DFT results

r2SCAN meta-GGA run on TlSe-type KInS2 (I4/mcm) finished: B_0 = 28 GPa
r²SCAN+rVV10 run on BaZnCl4 (Pbcn) finished: B_0 = 29 GPa
r2SCAN meta-GGA run on Ti3Co2Al3 (P-62m) finished: B_0 = 138 GPa
r2SCAN meta-GGA run on Zn18IrW17N36 (P1) finished: B_0 = 278 GPa
r²SCAN+U run on Fe11Cr(CO3)12 (P-1) finished: B_0 = 120 GPa
DFT-LDA run on Hg2CdTe3 (P-3m1) finished: B_0 = 63 GPa
r²SCAN+U run on SrCu3Cr4O12 (Im-3) finished: B_0 = 222 GPa
r2SCAN meta-GGA run on ZnV4S8 (F-43m) finished: B_0 = 77 GPa
r²SCAN+U run on BiNi2FeO6 (R3) finished: B_0 = 180 GPa
r²SCAN0 run on cubic zinc telluride finished: B_0 = 52 GPa [experimental value: bulk modulus 51 GPa (zincblende)]
r2SCAN meta-GGA run on LaAu3Sc4O12 (Im-3) finished: B_0 = 189 GPa
r2SCAN meta-GGA run on CaPd4Ga6 (P-6m2) finished: B_0 = 111 GPa